Calculated properties

Within DFT (PBEsol), Ge7Si4C3 (R3m) is found to have a conventional cell volume (hexagonal axes, Z = 3) of 715.9 Å³. AuCuSn2 (P-6m2, no. 187) was studied in PET-OMat-S (machine-learned potential), where its conventional cell volume (Z = 2) equals 172.8 Å³ and its volume per atom equals 21.60 Å³. CuTl2As (R3m, no. 160) was studied in r2SCAN meta-GGA, where its conventional cell volume (hexagonal axes, 12 atoms) equals 315.7 Å³ and its volume per atom equals 26.31 Å³. Cs2Li4PSb (Pmm2, no. 25) was studied in DFT (PBEsol), where its conventional cell volume equals 219.9 Å³ and its number of atoms in the cell equals 8.